Simulation summary

HISS run on tetragonal HgHf₂Ti (P4/mmm, #123) finished: cell volume = 81.79 Å³, number of formula units Z = 1